NbFeSi (space group Pnma) (double counting: fixed, kelvin: 600) was studied in r2SCAN+DMFT at 600 K with a fixed double counting, where its percentage of magnetic-ion-derived states at the poorer edge of the DMFT gap Eg, reported as 0 if Eg is zero or set by a wide band equals 0.00 %.

Within r2SCAN+DMFT at 600 K with no U on the anions and a fixed double counting, CsTi2BiTe (space group I4mm) (double counting: fixed, bands: r2scan, kelvin: 600) is found to have a percentage of magnetic-ion-derived states at the poorer edge of the DMFT gap Eg, reported as 0 if Eg is zero or set by a wide band of 0.00 %.

LaNiPN (space group P4/nmm) was studied in r2SCAN+DMFT at 600 K with a fixed double counting, where its percentage of magnetic-ion-derived states at the poorer edge of the DMFT gap Eg, reported as 0 if Eg is zero or set by a wide band equals 0.00 %.

FeBe (space group P4/mmm) was studied in PBEsol+DMFT at 600 K with a fixed double counting, where its percentage of magnetic-ion-derived states at the poorer edge of the DMFT gap Eg, reported as 0 if Eg is zero or set by a wide band equals 0.00 %.

Co4NiPt3 (space group I4/mmm) (double counting: fixed, bands: r2scan, kelvin: 600) was studied in r2SCAN+DMFT at 600 K with a fixed double counting, where its percentage of magnetic-ion-derived states at the poorer edge of the DMFT gap Eg, reported as 0 if Eg is zero or set by a wide band equals 0.00 %.

Within r2SCAN+DMFT at 600 K with U = 6.8 eV and a fixed double counting, Mn2Fe2AlB4 (space group Immm) (u: 6.8, double counting: fixed, bands: r2scan, kelvin: 600) is found to have a percentage of magnetic-ion-derived states at the poorer edge of the DMFT gap Eg, reported as 0 if Eg is zero or set by a wide band of 0.00 %.

ZrMnSi (space group Pnma) (double counting: fixed, bands: r2scan, kelvin: 600) was studied in r2SCAN+DMFT at 600 K with a fixed double counting, where its percentage of magnetic-ion-derived states at the poorer edge of the DMFT gap Eg, reported as 0 if Eg is zero or set by a wide band equals 0.00 %.

Within PBEsol+DMFT at 600 K, HfV2O6 (space group Pbcn) (double counting: following, bands: pbesol, kelvin: 600) is found to have a percentage of magnetic-ion-derived states at the poorer edge of the DMFT gap Eg, reported as 0 if Eg is zero or set by a wide band of 85 %.

Within PBEsol+DMFT at 600 K with a fixed double counting, Mn23B6 (space group Fm-3m) is found to have a percentage of magnetic-ion-derived states at the poorer edge of the DMFT gap Eg, reported as 0 if Eg is zero or set by a wide band of 0.00 % and a mean persistent Mn moment (DMFT) of 1.71 μB.

Fe3Sn (space group Pmmn) (double counting: fixed, bands: r2scan, kelvin: 600) was studied in r2SCAN+DMFT at 600 K with a fixed double counting, where its percentage of magnetic-ion-derived states at the poorer edge of the DMFT gap Eg, reported as 0 if Eg is zero or set by a wide band equals 0.00 % and its mean persistent Fe moment (DMFT) equals 1.71 μB.

Co2Ni4Ge3 (space group Pnma) (double counting: fixed, bands: pbesol, kelvin: 600) was studied in PBEsol+DMFT at 600 K with a fixed double counting, where its percentage of magnetic-ion-derived states at the poorer edge of the DMFT gap Eg, reported as 0 if Eg is zero or set by a wide band equals 0.00 %.

Sr2LuRuO6 (space group P21/c) was studied in PBEsol+DMFT at 600 K, where its percentage of magnetic-ion-derived states at the poorer edge of the DMFT gap Eg, reported as 0 if Eg is zero or set by a wide band equals 51 %.

MnCoCuGe2 (space group Pmma) (u: 6.6, j: 0.84, double counting: fixed, bands: pbesol, kelvin: 600) was studied in PBEsol+DMFT at 600 K with U = 6.6 eV, J = 0.84 eV and a fixed double counting, where its percentage of magnetic-ion-derived states at the poorer edge of the DMFT gap Eg, reported as 0 if Eg is zero or set by a wide band equals 0.00 %.

L12 CoNi3 (double counting: fixed, bands: r2scan, kelvin: 600) was studied in r2SCAN+DMFT at 600 K with a fixed double counting, where its percentage of magnetic-ion-derived states at the poorer edge of the DMFT gap Eg, reported as 0 if Eg is zero or set by a wide band equals 0.00 %.

Within PBEsol+DMFT at 600 K with a fixed double counting, Co8Si (space group I4/mmm) (double counting: fixed, bands: pbesol, kelvin: 600) is found to have a percentage of magnetic-ion-derived states at the poorer edge of the DMFT gap Eg, reported as 0 if Eg is zero or set by a wide band of 0.00 % and a mean persistent Co moment (DMFT) of 0.64 μB.

CaCo2Si2 (space group I4/mmm) was studied in PBEsol+DMFT at 600 K with a fixed double counting, where its percentage of magnetic-ion-derived states at the poorer edge of the DMFT gap Eg, reported as 0 if Eg is zero or set by a wide band equals 0.00 %.